Within PET-OMat-S (machine-learned potential), CN3TaZr3 (space group Pmm2) is found to have a unit-cell volume of 95.58 Å³ and a number of atoms in the cell of 8. Within PET-OMat-S (machine-learned potential), Ni2Si2Y (space group I4/mmm) is found to have a unit cell volume (Z = 2) of 149.3 Å³. Within r2SCAN+rVV10, beta-tetraphosphorus pentasulfide is found to have a unit-cell volume (18 atoms) of 413.5 Å³. IrPd5Si3 (space group I-4m2) was studied in PET-OMat-S (machine-learned potential), where its unit cell volume equals 278.9 Å³, its number of formula units Z equals 2 and its volume per atom equals 15.49 Å³. Within r2SCAN, SrGe2B2O8 (space group Pnma) is found to have a conventional cell volume (Z = 4) of 615.7 Å³. AgF6GaTl2 (space group C2/m) was studied in r2SCAN, where its volume of the unit cell equals 317.6 Å³ and its number of formula units Z equals 2. Within PBEsol, BeHfSi (space group P63/mmc) is found to have a volume of the unit cell of 82.84 Å³ and a number of formula units Z of 2. Within r2SCAN, AlGaIn2O4 (space group C2) is found to have a cell volume of 263.6 Å³, a number of formula units Z of 2 and a volume per atom of 16.48 Å³. AgCdPd2 (space group Fm-3m) was studied in LDA, where its unit cell volume equals 247.4 Å³, its number of atoms in the cell equals 16 and its volume per atom equals 15.47 Å³. Al2NiO7Sr2 (space group P-42_1m) was studied in r2SCAN, where its unit-cell volume (Z = 2) equals 337.9 Å³. ordered Mg0.25Hg0.75Te (space group P-43m) was studied in r2SCAN+rVV10, where its volume of the conventional unit cell (8 atoms) equals 276.3 Å³. (NO2)CoNF4 (space group P-1) was studied in r2SCAN+U+rVV10, where its volume of the unit cell (18 atoms) equals 234.0 Å³.